First-principles data

- rubidium zinc cobalt fluoride (Rb2ZnCo3F12) in P-1: r2SCAN+U energy above hull 17 meV/atom, density 3.93 g/cm³
- C6H11NO2 in P21/c: r2SCAN+rVV10 energy above hull 103 meV/atom, cohesive energy 4.48 eV/atom, density 1.39 g/cm³
- rubidium sodium iron oxide (Rb2NaFeO4) in C2: r2SCAN+U energy above hull 43 meV/atom, density 3.69 g/cm³
- FrAuI3 in I4/mmm: r2SCAN+rVV10 energy above hull 0.0 meV/atom, density 6.49 g/cm³, formation energy with spin-orbit coupling -0.791 eV/atom
- C3H4N2OS in P21/c: r2SCAN+rVV10 energy above hull 129 meV/atom, cohesive energy 4.65 eV/atom, density 1.74 g/cm³
- K3YNp2Te6 in C2/m: r2SCAN+rVV10 energy above hull 0.0 meV/atom, cohesive energy 4.17 eV/atom, density 5.52 g/cm³, formation energy with spin-orbit coupling -1.469 eV/atom
- C14H7Cl2FN2O3 in P-1: r2SCAN+rVV10 energy above hull 345 meV/atom, cohesive energy 5.25 eV/atom, density 1.76 g/cm³
- MnCrSbF6 in C2/c: r2SCAN+U energy above hull 306 meV/atom, density 3.88 g/cm³, formation energy with spin-orbit coupling -2.398 eV/atom
- Cu2InBSe4 in I-4: r2SCAN meta-GGA energy above hull 51 meV/atom, cohesive energy 3.66 eV/atom, density 5.73 g/cm³
- ordered In1.5Al0.5F3 in Fm-3m: r2SCAN meta-GGA energy above hull 113 meV/atom, cohesive energy 4.16 eV/atom, density 4.76 g/cm³
- C22H24N4O10 in P-1: r2SCAN+rVV10 energy above hull 209 meV/atom, cohesive energy 4.94 eV/atom, density 1.53 g/cm³
- PbCu2SiS4 in P3221: r2SCAN meta-GGA energy above hull 17 meV/atom, cohesive energy 3.97 eV/atom, density 5.09 g/cm³, formation energy with spin-orbit coupling -0.546 eV/atom [observed: PbCu2SiS4 (α, trigonal): density = 5.0664 g/cm³ (calculated from X-ray cell)]
- cesium cadmium oxide (Cs6CdO4) in P63mc: r2SCAN+rVV10 energy above hull 2 meV/atom, cohesive energy 2.83 eV/atom, density 5.75 g/cm³
- K-Cd-Bi compound K4CdBi2 in C2221: r2SCAN+rVV10 energy above hull 8 meV/atom, cohesive energy 1.91 eV/atom, density 3.91 g/cm³, formation energy with spin-orbit coupling -0.462 eV/atom
- rubidium promethium hafnium telluride (Rb2Pm2HfTe6) in C2/m: r2SCAN+rVV10 (remark: 4f levels left out) energy above hull 38 meV/atom, density 5.43 g/cm³, formation energy with spin-orbit coupling -1.431 eV/atom
- potassium dysprosium uranium selenide (K2Dy2USe6) in C2/m: r2SCAN+rVV10 (remark: 4f levels left out) energy above hull 11 meV/atom, density 5.42 g/cm³, net moment without 4f moments 0.00 μB per formula unit
- aluminum rhodium bromide (Al2RhBr8) in C2/m: r2SCAN+rVV10 energy above hull 61 meV/atom, cohesive energy 3.27 eV/atom, density 4.02 g/cm³
- CrAm2SbO7 in Imma: r2SCAN+U energy above hull 0.0 meV/atom, density 9.19 g/cm³, formation energy with spin-orbit coupling -2.695 eV/atom
- ScTeI in Pmmn: r2SCAN+rVV10 energy above hull 5 meV/atom, cohesive energy 4.16 eV/atom, density 4.93 g/cm³, formation energy with spin-orbit coupling -1.421 eV/atom
- sodium aluminum arsenide (Na3AlAs2) in Ibam: r2SCAN meta-GGA energy above hull 0.0 meV/atom, cohesive energy 2.76 eV/atom, density 2.82 g/cm³ [observed: density = 2.8 g/cm³ (orthorhombic, calculated from lattice parameters, X-ray)]
- thallium praseodymium yttrium selenide (Tl2PrYSe4) in P2/m: r2SCAN+rVV10 (remark: 4f levels left out) energy above hull 6 meV/atom, density 6.67 g/cm³, formation energy with spin-orbit coupling -1.553 eV/atom
- YAsSe4 in P-1: r2SCAN+rVV10 energy above hull 97 meV/atom, cohesive energy 3.92 eV/atom, density 4.82 g/cm³
- Gd2(CN2)NI in Cmmm: r2SCAN meta-GGA energy above hull 0.0 meV/atom, cohesive energy 5.79 eV/atom, density 6.71 g/cm³, formation energy with spin-orbit coupling -1.321 eV/atom
- SrGeN2 in I-42d: r2SCAN meta-GGA energy above hull 23 meV/atom, cohesive energy 4.52 eV/atom, density 5.45 g/cm³